DFT results

compound	symmetry	system	theory	result	lab value
YbFe2O4	C2/m	-	r2SCAN+U	average Bader volume per Yb atom 12.5 Å³; average Bader volume per Fe atom 9.6 Å³; average Bader volume per O atom 13.8 Å³	-
ordered W0.75Mo0.25C	P-6m2	-	r2SCAN	E_form -0.17 eV/atom	-
Na2Si2O5	P21/c	-	r2SCAN, of the electrons alone, at long wavelengths	optical birefringence 0.014; index of refraction (n) 1.518	refractive index 1.521 (natrosilite (β), at 589 nm, greatest principal value)
CaTiGe2O7	C2	-	GW (G0W0 from r2SCAN)	calculated bandgap energy 5.70 eV	-
Sr5V3O12F	P63/m	O on F's site, in the growth that favours it most	r2SCAN with HSE06 band edges	energy of formation for net charge 0 with the electron chemical potential at the VBM 0.74 eV; energy of formation for net charge -1 with the electron chemical potential at the VBM 3.54 eV	-
Ca2NiIrO6	C2/m	-	r2SCAN+U	Ni spin moment magnitude (with SOC) 1.66 μ_B; Ir spin moment magnitude (with SOC) 1.05 μ_B; O spin moment magnitude (with SOC) 0.16 μ_B	-
Sr3CdIrO6	R-3c	-	r2SCAN	root-mean-square displacement of strontium along the c axis at 298 K 0.079 Å; rms thermal displacement of Sr atoms normal to the c axis at 298 K 0.078 Å; root-mean-square displacement of cadmium along the c axis at 298 K 0.063 Å; rms thermal displacement of Cd atoms normal to the c axis at 298 K 0.090 Å; root-mean-square displacement of iridium along the c axis at 298 K 0.054 Å; rms thermal displacement of Ir atoms normal to the c axis at 298 K 0.059 Å	-
Sc3Ag2Zn2(110) surface	I4/mmm	-	RPBE	ΔE_ads(OH) at the RPBE level -2.13 eV	-
Sc2Ni2Pt	P4/mbm	-	r2SCAN	average QTAIM charge of Sc 1.59 e; average QTAIM charge of Ni -0.89 e; average QTAIM charge of Pt -1.40 e	-
CaAgAu3	Cmcm	-	r2SCAN	C_abs/V of a small sphere in water (400–700 nm) 30 μm²/μm³; C_abs/V of a small sphere in water (700–1350 nm) 4.5 μm²/μm³	-
BaAg6F12(01-12) surface	R-3m	terminated by 2 F (out of AgF2), with Ag (out of AgF2) and 2 F beneath	r2SCAN	work function φ 6.52 eV	-
Zr2TiNi2Pd2As4	Pm	-	r2SCAN	shear elastic modulus 65.2 GPa; elastic modulus (E) 169 GPa; Poisson's ratio 0.30; calculated density 7.82 g/cm^3; modulus of hydrostatic compression 140 GPa; universal elastic anisotropy index 0.11	-
CH6GeI3N3	P2_1/c	-	r2SCAN+rVV10 shifted to the HSE06 gap	principal index of refraction at λ = 589 nm with vibration direction 50° from c 2.21; refractive index at 589 nm for light polarized at 20° to a 2.25; b-axis refractive index at 589 nm 2.26	-
CaTa2O6	P4/mmm	-	SOGGA	lowest zone-center optical phonon frequency (negative if imaginary) -30.36 cm⁻¹; orientationally averaged electronic relative permittivity ε_r,∞ 5.239; orientationally averaged refractive index in the long-wavelength limit 2.289; birefringence (n_e − n_o) -0.004	-
Hf3Rh4In	R-3m	neutral Hf vacancy (14-fold site), 32-atom cell	AM05	N(E) within ~0.4 eV of E_F 0.666 states/eV per atom	-
Ba2Ni3O8	C2/m	-	r2SCAN+U shifted to the HSE06 gap	refractive index along a* (λ = 589 nm) 2.62; b-axis refractive index at 589 nm 2.87; refractive index along the c axis at 589 nm 2.93	-